Calculated properties

Task: estimate the DFT (r2SCAN) result for RbBaGaF₆ [P3̄1c].
Answer: quadrupole coupling size (Ba) 66.2 MHz, highest NQR line (Ba) 33.1 MHz, field gradient Vzz (Ga) 1.73 ×10²¹ V/m², field gradient's asymmetry (Ga) 0.00, quadrupole coupling size (Ga) 7.14 MHz and highest NQR line (Ga) 3.57 MHz

Task: estimate the r2SCAN+U result for RbZnPuF₆ [Imma].
Answer: quadrupole coupling size (Zn) 19.0 MHz and highest NQR line (Zn) 5.70 MHz

Task: estimate the r2SCAN+U+rVV10 result for CdCl2-type cobalt chloride.
Answer: quadrupole coupling size (Cl) 4.60 MHz and highest NQR line (Cl) 2.30 MHz

Task: estimate the DFT (r2SCAN) result for Co4NiIr4 [I4/mmm].
Answer: quadrupole coupling size (Ni) 1.22 MHz and highest NQR line (Ni) 0.610 MHz

Task: estimate the DFT (r2SCAN) result for FrPO₂N₂H₄ [P4₃2₁2].
Answer: quadrupole coupling size (O) 4.67 MHz, highest NQR line (O) 1.39 MHz, field gradient Vzz (N) -7.61 ×10²¹ V/m², field gradient's asymmetry (N) 0.14, quadrupole coupling size (N) 3.76 MHz and highest NQR line (N) 2.95 MHz

Q: What does DFT (r2SCAN) give for La₂BiRhO₆ [P2₁/c]?
A: The quadrupole coupling size (Bi) is 66.5 MHz, the highest NQR line (Bi) is 10.2 MHz, the field gradient Vzz (Rh) is 1.62 ×10²¹ V/m² and the field gradient's asymmetry (Rh) is 0.89.

Q: What does r2SCAN+rVV10 give for NH4BF4 [Pnma]?
A: The quadrupole coupling size (B) is 0.024 MHz and the highest NQR line (B) is 0.012 MHz.

Q: What does r2SCAN+rVV10 give for ordered CuGaTe₁.₅Se₀.₅ [C2]?
A: The quadrupole coupling size (Ga) is 2.80 MHz, the highest NQR line (Ga) is 1.57 MHz, the field gradient Vzz (Se) is -16.2 ×10²¹ V/m² and the field gradient's asymmetry (Se) is 0.80.

Q: What does DFT (r2SCAN) give for BaCu₂Ga₃ [Cmcm]?
A: The quadrupole coupling size (Cu) is 8.56 MHz and the highest NQR line (Cu) is 4.67 MHz.

Q: What does DFT (r2SCAN) give for Ba₂Ag₂CoO₂Se₂ [I4/mmm]?
A: The quadrupole coupling size (O) is 4.69 MHz, the highest NQR line (O) is 1.37 MHz, the field gradient Vzz (Se) is 13.8 ×10²¹ V/m² and the field gradient's asymmetry (Se) is 0.01.

Q: What does DFT (r2SCAN) give for ordered TiTa₀.₅Nb₂.₅ [I4/mmm]?
A: The quadrupole coupling size (Ta) is 376 MHz and the highest NQR line (Ta) is 75.2 MHz.

Q: What does DFT (r2SCAN) give for MnP-type molybdenum monoarsenide?
A: The quadrupole coupling size (As) is 51.2 MHz and the highest NQR line (As) is 26.2 MHz.

Task: estimate the DFT (r2SCAN) result for NaMg₂(SeO₃)₂(OH) [Pnma].
Answer: quadrupole coupling size (H) 0.307 MHz and highest NQR line (H) 0.232 MHz

Task: estimate the r2SCAN+U result for MnSc₂VO₆ [P1].
Answer: quadrupole coupling size (V) 7.59 MHz and highest NQR line (V) 1.63 MHz

Task: estimate the r2SCAN+rVV10 result for C₁₆H₁₃BrN₂O₄S [P1̄].
Answer: quadrupole coupling size (Br) 552 MHz and highest NQR line (Br) 277 MHz

Q: What does DFT (r2SCAN) give for InGeSbO₆ [P4₂nm]?
A: The quadrupole coupling size (Ge) is 10.4 MHz, the highest NQR line (Ge) is 1.71 MHz, the field gradient Vzz (Sb) is -4.14 ×10²¹ V/m², the field gradient's asymmetry (Sb) is 0.18, the quadrupole coupling size (Sb) is 54.3 MHz and the highest NQR line (Sb) is 16.2 MHz.

Task: estimate the DFT (r2SCAN) result for Ni₇GeSb₂ [I4/mmm].
Answer: quadrupole coupling size (Sb) 140 MHz and highest NQR line (Sb) 42.0 MHz

Task: estimate the DFT (r2SCAN) result for Sc3GaO [P63/mmc].
Answer: quadrupole coupling size (Ga) 3.49 MHz, highest NQR line (Ga) 1.74 MHz, field gradient Vzz (O) -3.12 ×10²¹ V/m², field gradient's asymmetry (O) 0.00, quadrupole coupling size (O) 1.93 MHz and highest NQR line (O) 0.579 MHz

Task: estimate the DFT (r2SCAN) result for Cs3NaZn2F8 [P-3m1].
Answer: quadrupole coupling size (Zn) 10.4 MHz and highest NQR line (Zn) 3.13 MHz

Task: estimate the r2SCAN+rVV10 result for PdAuBi₆ [R3̄].
Answer: quadrupole coupling size (Bi) 199 MHz and highest NQR line (Bi) 32.4 MHz

Task: estimate the DFT (r2SCAN) result for CsRb₂BO₃ [Pmmn].
Answer: quadrupole coupling size (Rb) 19.2 MHz, highest NQR line (Rb) 9.74 MHz, field gradient Vzz (B) 2.61 ×10²¹ V/m², field gradient's asymmetry (B) 0.07, quadrupole coupling size (B) 2.57 MHz and highest NQR line (B) 1.28 MHz

Task: estimate the DFT (r2SCAN) result for LaZnAl₃ [I4mm].
Answer: quadrupole coupling size (Zn) 0.510 MHz and highest NQR line (Zn) 0.153 MHz

Q: What does DFT (r2SCAN) give for CoPdPt [Cmcm]?
A: The quadrupole coupling size (Pd) is 38.1 MHz and the highest NQR line (Pd) is 11.4 MHz.

Q: What does DFT (r2SCAN) give for BiScSbO6 [P-31c]?
A: The quadrupole coupling size (Sc) is 17.0 MHz, the highest NQR line (Sc) is 3.64 MHz, the field gradient Vzz (Sb) is 4.71 ×10²¹ V/m², the field gradient's asymmetry (Sb) is 0.00, the quadrupole coupling size (Sb) is 61.8 MHz and the highest NQR line (Sb) is 18.5 MHz.

Q: What does DFT (r2SCAN) give for V6CrMn2 [C2/m]?
A: The quadrupole coupling size (Mn) is 19.5 MHz and the highest NQR line (Mn) is 5.84 MHz.

Q: What does r2SCAN+U give for Ba₂NdMoO₆ [P1̄]?
A: The quadrupole coupling size (Mo) is 3.53 MHz and the highest NQR line (Mo) is 1.06 MHz.

Task: estimate the r2SCAN+rVV10 result for C₁₀H₈Cl₃NOS [P1̄].
Answer: quadrupole coupling size (N) 4.60 MHz, highest NQR line (N) 3.65 MHz, field gradient Vzz (S) -28.5 ×10²¹ V/m², field gradient's asymmetry (S) 0.60, quadrupole coupling size (S) 47.8 MHz and highest NQR line (S) 25.3 MHz

Q: What does DFT (r2SCAN) give for CsK2HgF6 [P21/c]?
A: The quadrupole coupling size (K) is 3.32 MHz and the highest NQR line (K) is 1.79 MHz.

Q: What does r2SCAN+rVV10 give for Fr₂SeBr₄ [I4/mmm]?
A: The quadrupole coupling size (Br) is 293 MHz and the highest NQR line (Br) is 147 MHz.

Task: estimate the DFT (r2SCAN) result for MgCoZn₂ [I4/mmm].
Answer: quadrupole coupling size (Co) 47.2 MHz, highest NQR line (Co) 10.1 MHz, field gradient Vzz (Zn) -3.21 ×10²¹ V/m², field gradient's asymmetry (Zn) 0.00, quadrupole coupling size (Zn) 9.48 MHz and highest NQR line (Zn) 2.84 MHz

Q: What does DFT (r2SCAN) give for Ti2MnCo [P4/mmm]?
A: The quadrupole coupling size (Mn) is 15.7 MHz, the highest NQR line (Mn) is 4.71 MHz, the field gradient Vzz (Co) is -2.88 ×10²¹ V/m², the field gradient's asymmetry (Co) is 0.01, the quadrupole coupling size (Co) is 29.3 MHz and the highest NQR line (Co) is 6.28 MHz.